r2SCAN run on monoclinic NiCrTiS4 [Cm, no. 8] finished: formation energy = -1.09 eV/atom
r2SCAN run on hexagonal ScRu6P4 [P-6m2, no. 187] finished: formation energy = -0.80 eV/atom
r2SCAN run on orthorhombic Ca2Ir2In [Immm, no. 71] finished: formation energy = -0.55 eV/atom
r²SCAN+rVV10 run on monoclinic Rh2ZrTe3 [P2_1/m, no. 11] finished: formation energy = -0.61 eV/atom
RPBE run on orthorhombic K3SbS4 finished: formation energy = -0.88 eV/atom
HSEsol run on orthorhombic BaTm2CuO5 [Pnma, no. 62] finished: formation energy = -2.99 eV/atom
r²SCAN+rVV10 run on monoclinic C2H8CdI2N4O2 [P2_1/c, no. 14] (remark: doubtful: it includes the strain energy of another functional's geometry) finished: formation energy = -0.64 eV/atom
PBEsol run on tetragonal CdBe2HgTe4 [I-4, no. 82] finished: formation energy = -0.29 eV/atom